DFT results

BaN2 in I4/mmm, No. 139 by r²SCAN → unit cell volume (Z = 2) 112.0 Å³
Ga3InTe8Cl12 in R32, No. 155 by r²SCAN+rVV10 → unit cell volume (hexagonal axes) 2310 Å³, number of atoms in the cell 72